Task: estimate the r2SCAN with HSE06 band edges result for Mg at the Sc position in YScO3 (Ibca) (8b lattice site, (x, y, z) = (0.25, 0.25, 0.25), growth limit where this defect forms most easily).
Answer: formation energy with Fermi level at valence band top (charge +1) 1.46 eV, formation energy with Fermi level at valence band top (charge 0) 1.84 eV and formation energy with Fermi level at valence band top (charge -1) 2.86 eV

Task: estimate the r2SCAN with HSE06 band edges result for a missing Al atom in Ga3AlO6 (P-1) (at the defect's most favorable μ limit).
Answer: formation energy with Fermi level at valence band top (charge +2) 4.34 eV, formation energy with Fermi level at valence band top (charge +1) 5.35 eV, formation energy with Fermi level at valence band top (charge -2) 9.71 eV and formation energy with Fermi level at valence band top (charge -3) 12.38 eV

Q: What does r2SCAN with HSE06 band edges give for Ca on Na's site in Na2PtH6 (Fm-3m) (in equilibrium with the phases into which the crystal would decompose)?
A: The formation energy with Fermi level at valence band top (charge +1) is -3.48 eV and the formation energy with Fermi level at valence band top (charge 0) is 0.99 eV.

Task: estimate the r2SCAN with HSE06 band edges result for an O interstitial in CaB4O7 (Pmn2_1) (at the defect's most favorable μ limit) (remark: further charges may be stable).
Answer: formation energy with Fermi level at valence band top (charge +1) 2.76 eV, formation energy with Fermi level at valence band top (charge 0) 4.37 eV, formation energy with Fermi level at valence band top (charge -1) 8.53 eV and formation energy with Fermi level at valence band top (charge -2) 13.00 eV

Task: estimate the r2SCAN with HSE06 band edges result for Ir vacancy in IrTaO4 (I41md) (in the growth that favours it most) (remark: further charges may be stable; The perfect crystal gains by a distortion that a defect or a carrier set off in another calculation, so it is probably unstable at 0 K, and these numbers are for the undistorted form).
Answer: formation energy with Fermi level at valence band top (charge -3) 2.46 eV

Q: What does r2SCAN with HSE06 band edges give for interstitial H in Ba3ZnNb2O9 (P-3m1) (in the growth that favours it most)?
A: The formation energy with Fermi level at valence band top (charge +1) is -1.75 eV, the formation energy with Fermi level at valence band top (charge 0) is 2.13 eV and the formation energy with Fermi level at valence band top (charge -1) is 6.44 eV.

Q: What does r2SCAN with HSE06 band edges give for Ba vacancy in BaSr2F6 (I4/mmm) (in the growth that favours it most) (remark: further charges may be stable)?
A: The formation energy with Fermi level at valence band top (charge -1) is 4.43 eV and the formation energy with Fermi level at valence band top (charge -2) is 7.63 eV.

Task: estimate the r2SCAN with HSE06 band edges result for F at the O position in AlSiO3 (P-31m) (at the defect's most favorable μ limit).
Answer: formation energy with Fermi level at valence band top (charge +1) -1.50 eV, formation energy with Fermi level at valence band top (charge 0) 2.76 eV and formation energy with Fermi level at valence band top (charge -1) 7.73 eV

Task: estimate the r2SCAN with HSE06 band edges result for an interstitial H atom in Mg2ZnS3 (Cc) (at the defect's most favorable μ limit).
Answer: formation energy with Fermi level at valence band top (charge +1) -0.19 eV, formation energy with Fermi level at valence band top (charge 0) 2.84 eV and formation energy with Fermi level at valence band top (charge -1) 4.46 eV

Q: What does r2SCAN with HSE06 band edges give for Mn on Ta's site in M'-LuTaO4 (P2/c) (in the growth that favours it most) (remark: further charges may be stable)?
A: The formation energy with Fermi level at valence band top (charge 0) is 1.66 eV, the formation energy with Fermi level at valence band top (charge -1) is 3.50 eV, the formation energy with Fermi level at valence band top (charge -2) is 7.00 eV and the formation energy with Fermi level at valence band top (charge -3) is 11.21 eV.

Task: estimate the r2SCAN with HSE06 band edges result for interstitial Y in LaY7O12 (C2/c) (in the growth that favours it most) (remark: further charges may be stable).
Answer: formation energy with Fermi level at valence band top (charge +3) -8.15 eV, formation energy with Fermi level at valence band top (charge +2) -4.25 eV, formation energy with Fermi level at valence band top (charge +1) 0.14 eV, formation energy with Fermi level at valence band top (charge 0) 5.01 eV, formation energy with Fermi level at valence band top (charge -1) 9.72 eV and formation energy with Fermi level at valence band top (charge -2) 14.82 eV

Task: estimate the r2SCAN with HSE06 band edges result for a missing Cu atom in Cu3N (Pm-3m) (assuming phase equilibrium with the bulk decomposition products).
Answer: formation energy with Fermi level at valence band top (charge 0) 1.24 eV and formation energy with Fermi level at valence band top (charge -1) 1.31 eV

Q: What does r2SCAN+rVV10 with HSE06 band edges give for Pb at the Tl position in LiTlS (P4/nmm) (at the defect's most favorable μ limit)?
A: The formation energy with Fermi level at valence band top (charge +1) is -0.73 eV, the formation energy with Fermi level at valence band top (charge 0) is 0.78 eV and the formation energy with Fermi level at valence band top (charge -1) is 2.73 eV.

Task: estimate the r2SCAN+rVV10 with HSE06 band edges result for a missing Se atom in AgInTeSe (Cc) (at the defect's most favorable μ limit).
Answer: formation energy with Fermi level at valence band top (charge +2) 1.57 eV, formation energy with Fermi level at valence band top (charge 0) 1.70 eV, formation energy with Fermi level at valence band top (charge -1) 2.37 eV and formation energy with Fermi level at valence band top (charge -2) 3.54 eV

Task: estimate the r2SCAN with HSE06 band edges result for interstitial Mg in MgCd7O8 (P3m1) (in the growth that favours it most) (remark: further charges may be stable).
Answer: formation energy with Fermi level at valence band top (charge +2) -2.35 eV, formation energy with Fermi level at valence band top (charge +1) -0.96 eV and formation energy with Fermi level at valence band top (charge 0) 0.47 eV

Q: What does r2SCAN with HSE06 band edges give for Be at the B position in CuBSeS (Cc) (at the defect's most favorable μ limit)?
A: The formation energy with Fermi level at valence band top (charge 0) is 0.69 eV and the formation energy with Fermi level at valence band top (charge -1) is 0.75 eV.

Task: estimate the r2SCAN+rVV10 with HSE06 band edges result for Ba at the K position in KAgHfTe2Se (P2_1/m) (at the defect's most favorable μ limit).
Answer: formation energy with Fermi level at valence band top (charge +1) 0.15 eV and formation energy with Fermi level at valence band top (charge 0) 0.73 eV

Task: estimate the r2SCAN+rVV10 with HSE06 band edges result for N at the Se position in Si2Se (Cmcm) (at the defect's most favorable μ limit).
Answer: formation energy with Fermi level at valence band top (charge 0) 2.67 eV and formation energy with Fermi level at valence band top (charge -1) 2.72 eV

Task: estimate the r2SCAN with HSE06 band edges result for a missing Ca atom in Ca6GaN5 (P6_3/mcm) (at the defect's most favorable μ limit) (remark: further charges may be stable).
Answer: formation energy with Fermi level at valence band top (charge +4) 0.57 eV, formation energy with Fermi level at valence band top (charge +3) 0.68 eV, formation energy with Fermi level at valence band top (charge +2) 1.28 eV, formation energy with Fermi level at valence band top (charge +1) 2.77 eV and formation energy with Fermi level at valence band top (charge -1) 4.86 eV

Q: What does r2SCAN with HSE06 band edges give for a missing Na atom in NaCaSiO3(OH) (P2_1) (at the defect's most favorable μ limit) (remark: further charges may be stable)?
A: The formation energy with Fermi level at valence band top (charge 0) is 1.48 eV and the formation energy with Fermi level at valence band top (charge -1) is 3.36 eV.

Task: estimate the r2SCAN+rVV10 with HSE06 band edges result for Al at the Mg position in MgZnSe2 (Pmn2_1) (at the defect's most favorable μ limit).
Answer: formation energy with Fermi level at valence band top (charge +1) -1.86 eV, formation energy with Fermi level at valence band top (charge 0) 1.11 eV and formation energy with Fermi level at valence band top (charge -1) 4.24 eV

Task: estimate the r2SCAN with HSE06 band edges result for an O interstitial in BaCl2·H2O (Pnma) (at the defect's most favorable μ limit).
Answer: formation energy with Fermi level at valence band top (charge +3) 1.79 eV, formation energy with Fermi level at valence band top (charge +2) 1.16 eV, formation energy with Fermi level at valence band top (charge 0) 2.24 eV, formation energy with Fermi level at valence band top (charge -1) 5.64 eV and formation energy with Fermi level at valence band top (charge -2) 7.70 eV

Task: estimate the r2SCAN with HSE06 band edges result for O vacancy in Li6Ho(BO3)3 (P21/c) (site 4e at 0.41 0.55 0.32, in the growth that favours it most).
Answer: formation energy with Fermi level at valence band top (charge +2) -4.51 eV, formation energy with Fermi level at valence band top (charge +1) -1.49 eV, formation energy with Fermi level at valence band top (charge 0) 1.89 eV, formation energy with Fermi level at valence band top (charge -1) 8.01 eV and formation energy with Fermi level at valence band top (charge -2) 14.59 eV

Q: What does r2SCAN+rVV10 with HSE06 band edges give for F at the S position in GeSiS3 (P2_1/c) (4e site, x = 0.05, y = 0.66, z = 0.9, in the growth limit that most favours the defect) (remark: further charges may be stable)?
A: The formation energy with Fermi level at valence band top (charge +1) is -0.40 eV, the formation energy with Fermi level at valence band top (charge 0) is 1.65 eV and the formation energy with Fermi level at valence band top (charge -1) is 3.56 eV.